Q: What does r²SCAN + SOC give for electrons in MgHfF6 in Fm-3m (remark: The electrons are so heavy that they may hop rather than move in bands, which the calculation assumes)?
A: The thermoelectric power at 600 K and a carrier density of 1e+18 cm⁻³ is -886 uV/K, the thermoelectric power at 600 K and a carrier density of 1e+19 cm⁻³ is -688 uV/K, the thermoelectric power at 600 K and a carrier density of 1e+20 cm⁻³ is -490 uV/K and the thermoelectric power at 600 K and a carrier density of 1e+21 cm⁻³ is -291 uV/K.

Task: estimate the HSE06 + SOC result for holes in InAlSe2 in I4/mcm.
Answer: thermoelectric power at 600 K and a carrier density of 1e+18 cm⁻³ 1 uV/K, thermoelectric power at 600 K and a carrier density of 1e+19 cm⁻³ 2 uV/K, thermoelectric power at 600 K and a carrier density of 1e+20 cm⁻³ 16 uV/K and thermoelectric power at 600 K and a carrier density of 1e+21 cm⁻³ 58 uV/K

Task: estimate the r²SCAN + SOC result for electrons in Mg2ZnO3 in Cmc21.
Answer: thermoelectric power at 600 K and a carrier density of 1e+18 cm⁻³ -444 uV/K, thermoelectric power at 600 K and a carrier density of 1e+19 cm⁻³ -251 uV/K and thermoelectric power at 600 K and a carrier density of 1e+20 cm⁻³ -92 uV/K

Task: estimate the HSE06 + SOC result for valence-band holes in calcium triphosphide (CaP3) in P-1.
Answer: thermoelectric power at 600 K and a carrier density of 1e+18 cm⁻³ 186 uV/K, thermoelectric power at 600 K and a carrier density of 1e+19 cm⁻³ 330 uV/K, thermoelectric power at 600 K and a carrier density of 1e+20 cm⁻³ 166 uV/K and thermoelectric power at 600 K and a carrier density of 1e+21 cm⁻³ 56 uV/K